B2 titanium nickelide in Pm-3m was studied in rev-vdW-DF2, where its net moment equals 0.00 μB/formula unit. orthorhombic P2 Sc3 in Pnma was studied in DFT (r2SCAN), where its net moment equals 0.00 μB/formula unit. Within DFT (r2SCAN), Cs2AcSe2 in R-3m is found to have a net moment of 0.00 μB/formula unit. orthorhombic Ca3 N1 Sn1 in Pnma was studied in r²SCAN+rVV10, where its net moment equals 0.00 μB/formula unit. tetragonal Ca1 F8 Li2 U1 in I-4 was studied in r²SCAN+U, where its net moment equals 2.00 μB/formula unit. Within r²SCAN+rVV10, Cs6Fe4O7Te2 in P-3m1 is found to have a net moment of 0.00 μB/formula unit. orthorhombic In1 K1 Se2 in Pbca was studied in DFT (r2SCAN), where its net moment equals 0.00 μB/formula unit. orthorhombic FeSeO4 (ferrous selenate) in Cmcm was studied in PBE+U (remark: not the ground state), where its net moment equals 4.01 μB/formula unit. Within DFT (r2SCAN), rhombohedral Ba1 Cu3 in R3m is found to have a net moment of 0.00 μB/formula unit. Within r²SCAN+rVV10, orthorhombic As2 Be1 Cs2 Mg1 in Ibam is found to have a net moment of 0.00 μB/formula unit. Within DFT (r2SCAN), orthorhombic Fe5 Ge1 Ni6 in Immm is found to have a net moment of 18.04 μB/formula unit. Within r²SCAN+rVV10, chalcopyrite silver selenogallate in I-42d is found to have a net moment of 0.00 μB/formula unit. orthorhombic Al5 Ba2 in Cmcm was studied in DFT (PBE), where its net moment equals 0.00 μB/formula unit. Within DFT (PBEsol), Ru2Co5Ni in P4/mmm (remark: another spin order may be lower) is found to have a net moment of 6.23 μB/formula unit. BaSc8As2Se8 in P2/m was studied in DFT (r2SCAN), where its net moment equals 0.00 μB/formula unit. Within DFT (r2SCAN), L10 NiFe in P4/mmm is found to have a net moment of 3.49 μB/formula unit. monoclinic B2 Ca2 O7 Si1 in P21 was studied in DFT (r2SCAN), where its net moment equals 0.00 μB/formula unit. Within hybrid DFT (HSE06), tetragonal Ca2 Ge1 O6 Ti1 in P4/m is found to have a net moment of 0.00 μB/formula unit. monoclinic B3 Nb1 in C2/c was studied in DFT (r2SCAN), where its net moment equals 0.00 μB/formula unit. Within PW91, rhombohedral Cr1 Fe1 Ge2 Rh4 in R-3m (remark: another spin order may be lower) is found to have a net moment of 7.69 μB/formula unit. Cs2VCl6 in I4/mmm was studied in r²SCAN+U+rVV10, where its net moment equals 1.00 μB/formula unit. Within DFT (r2SCAN), orthorhombic C1 Hf2 N1 Ti4 in Immm is found to have a net moment of 0.00 μB/formula unit. NaLu3O5 in C2/m was studied in DFT (r2SCAN), where its net moment equals 0.00 μB/formula unit. Within DFT (PBE), Ba2CaOsO6 in Fm-3m is found to have a net moment of 1.98 μB/formula unit. Within r²SCAN+rVV10, rhombohedral At3 Gd1 in R-3 is found to have a net moment of 0.00 μB/formula unit. Within DFT-LDA, rhombohedral Co4 Fe2 In1 Si1 in R-3m (remark: another spin order may be lower) is found to have a net moment of 10.65 μB/formula unit. orthorhombic Ba2 Cl1 Rb1 Si2 in Cmmm was studied in DFT (PBEsol), where its net moment equals 0.00 μB/formula unit. B20 CrGe in P213 was studied in v2-sregTM (remark: other calculations of this phase find no net moment), where its net moment equals 1.09 μB/formula unit. tetragonal Al2 Ni1 Pt1 Si2 in P-4m2 was studied in DFT (r2SCAN), where its net moment equals 0.00 μB/formula unit. cubic Pd3 S4 in Pm-3n was studied in DFT (r2SCAN) (remark: the magnetic order is undecided), where its net moment equals 1.99 μB/formula unit. monoclinic B1 Co10 Ni2 P11 in Pm was studied in DFT (PBEsol), where its net moment equals 0.00 μB/formula unit. cubic Ba1 Ni1 Sr3 in Pm-3m was studied in DFT (r2SCAN), where its net moment equals 0.37 μB/formula unit.